Computed values

Crystal	Symmetry	Case	Method	Remark	Result
TiNbCuAu	#99	-	r2SCAN	-	interband ε2 (3 eV) 16; interband ε2 (5 eV) 8.6
ScMgPd4Ga2	R-3m	-	r2SCAN	-	width of hyperbolic range 0.00 eV; mean interband ε2 from 800 to 2500 nm 28
Ba₂SiP₂	#14	hole-type charge carriers	r²SCAN + spin-orbit coupling	The undoped crystal's own electrons and holes change the coefficient by 10 μV/K or more up to 10¹⁸ per cm³ at 600 K and up to 10¹⁹ at 900 K, and the second set's often at heavier doping and lower temperature too. Those values, of which some even have their sign reversed, hang on the gap, and on giving electrons and holes the same relaxation time. r2SCAN usually makes a gap too narrow. HSE06 gives these bands a gap of 0.80 eV	Seebeck coefficient at 900 K (doping 1e+18 per cm³) -137 μV/K; Seebeck coefficient at 900 K (doping 1e+19 per cm³) 228 μV/K; Seebeck coefficient at 900 K (doping 1e+20 per cm³) 251 μV/K; Seebeck coefficient at 900 K (doping 1e+21 per cm³) 100 μV/K
Cs2LiLuSb2	Ibam	-	r²SCAN+rVV10	-	elastic constant (C11) 41.4 GPa; elastic constant (C12) 14.1 GPa; elastic constant (C13) 4.6 GPa; elastic constant (C22) 31.4 GPa; elastic constant (C23) 13.1 GPa; elastic constant (C33) 48.1 GPa